DFT results

crystal	symmetry	functional	remark	magnetic moment [μB/formula unit]
orthorhombic CuCrTiS₄	Ima2, No. 46	GGA-PBE	other calculations of this phase find no net moment	2.97